C6H10S2 (P2_1/c, #14) | HSE06+D3 | unit-cell volume (72 atoms) 778.5 Å³ | volume per atom 10.81 Å³
TiWAl2 (I4/mmm) | RPBE | volume of the conventional unit cell (Z = 2) 127.1 Å³
Sn2Ge3C3 (P3m1, #156) | MACE-MPA-0 (machine-learned potential) | cell volume (8 atoms) 138.7 Å³ | volume per atom 17.33 Å³
Ag2Li2TiS4 (I-42m, #121) | r2SCAN-L | unit cell volume (18 atoms) 379.8 Å³
gold monosulfide (P6_3mc, #186) | PBEsol | unit cell volume (4 atoms) 85.11 Å³
rock-salt LaSb (Fm-3m) | PBE | unit cell volume (8 atoms) 280.5 Å³
Ba3Bi2TeO9 (P-3c1, #165) | PBE+D3 | conventional cell volume 497.1 Å³ | number of atoms in the cell 30 | volume per atom 16.57 Å³
CdZn4Se4Te (C2, #5) | PBEsol | unit-cell volume (20 atoms) 490.7 Å³ | volume per atom 24.53 Å³
AcSbOS2 (P4/nmm, #129) | r2SCAN+rVV10 | unit cell volume (10 atoms) 229.7 Å³
cubic SnHfO3 | MS0 | unit cell volume 68.98 Å³ | number of formula units Z 1 | volume per atom 13.80 Å³
lithium bismuthate (R3c, #161) | r²SCAN | conventional cell volume (hexagonal axes) 346.8 Å³ | number of formula units Z 6 | volume per atom 11.56 Å³
TiMo5 (P2/m) | EAM (force field) | cell volume 95.26 Å³ | number of atoms in the cell 6 | volume per atom 15.88 Å³